crystal & space group & system & method & remark & result \\
\hline
Au2Zn5 & C2/c & - & r2SCAN & - & ε$_{1}$ at 633 nm -19; dielectric loss factor ε″ at 633 nm wavelength 14 \\
P$\bar{3}$m1 Sb$_{2}$Te(0001)/R$\bar{3}$ CaPtF$_{6}$(01$\bar{1}$2) interface & - & - & r²SCAN+rVV10 with HSE06 band edges & this method failed a lab check: a barrier's change between two metals on one substrate & electron Schottky barrier 0.84 eV; hole Schottky barrier 3.81 eV \\
CaPtSi$_{2}$ & Cmcm & - & r2SCAN & - & average Bader volume of Ca 13.3 Å3; average Bader volume of Pt 26.4 Å3; average Bader volume of Si 17.4 Å3 \\
O$_{12}$Sc$_{6}$W & R$\bar{3}$ & - & MS1 & - & calculated band gap 3.43 eV \\
Ag$_{2}$GeHgS$_{4}$ & I$\bar{4}$2m & - & r2SCAN & - & Ge 4p orbital occupancy per atom 2.1; S 3p orbital occupancy per atom 4.8; sulfur 3p band centre (filled states only, valence band top at zero) -3.12 eV \\
germanium-antimony-selenium-sulfur glass (5 at.% Ge, 34 at.% Sb, 56 at.% Se and 5 at.% S) & - & - & r²SCAN+rVV10 & a learned potential made the glass & mean Born effective charge (BEC) on germanium atoms 2.59 e; mean Born effective charge (BEC) on sulfur atoms -2.02 e; mean Born effective charge (BEC) on antimony atoms 3.14 e; mean Born effective charge (BEC) on selenium atoms -1.95 e \\
Ca4N2Te & Cmcm & - & r2SCAN & has imaginary modes; without LO-TO splitting & highest-frequency Γ mode without LO–TO splitting 504 cm^-1 \\
Ge$_{2}$Os$_{2}$Y & I4/mmm & - & MACE-MPA-0 (machine-learned potential) & - & shear modulus (VRH average) 58.35 GPa; polycrystalline Young's modulus (Hill) 154.8 GPa; c$_{11}$ 218.8 GPa; c$_{12}$ 86.75 GPa; c$_{13}$ 128.5 GPa; c$_{33}$ 219.5 GPa \\
silicon(II) sulfide & Cmc2$_{1}$ & n-type conduction & r²SCAN + spin-orbit coupling & The undoped crystal's own electrons and holes change the coefficient by 10 μV/K or more up to 10¹⁹ per cm³ at 600 K and up to 10¹⁹ at 900 K, and the second set's often at heavier doping and lower temperature too. Those values hang on the gap, and on giving electrons and holes the same relaxation time. r2SCAN usually makes a gap too narrow. HSE06 gives these bands a gap of 0.83 eV & (PF/τ)_max (300 K) 6.5 ×10¹⁰ W/(m K² s); (PF/τ)_max (600 K) 18 ×10¹⁰ W/(m K² s); (PF/τ)_max (900 K) 29 ×10¹⁰ W/(m K² s) \\
Cmc21 Ag2GeS3(100) on F-43m ErAuSn(110) & - & - & r²SCAN+rVV10 with HSE06 band edges & 4f levels left out & band offset VBM(Ag$_{2}$GeS$_{3}$) − VBM(ErAuSn) -0.825 eV; band offset CBM(Ag$_{2}$GeS$_{3}$) − CBM(ErAuSn) 0.769 eV \\
LaCo2Al9 & I41/amd & - & r2SCAN & - & La 5d partial density of states at the Fermi level per eV per La atom 0.69; La 4f partial density of states at the Fermi level per eV per La atom 0.18; Co 3d partial density of states at the Fermi level per eV per Co atom 0.70; Al 3p partial density of states at the Fermi level per eV per Al atom 0.24 \\
Cl$_{5}$Fr$_{2}$Sb & I4mm & - & r²SCAN+rVV10 & - & main component V$_{zz}$ of the EFG tensor at Fr 9.99 ×10²¹ V/m²; η$_{Q}$(Fr) 0.06; main component V$_{zz}$ of the EFG tensor at Sb -17.2 ×10²¹ V/m²; η$_{Q}$(Sb) 0.00; abs(C$_{Q}$) for Sb 225 MHz; highest pure quadrupole resonance frequency of antimony 67.6 MHz \\